Simulation summary

Ta2Te (tantalum telluride) in P4/mmm, No. 123 | r2SCAN+D4 | resistivity times mean free path, along the worst axis: 211.4 10⁻¹⁶ Ω m² | mean plasma frequency within the layers: 4.09 eV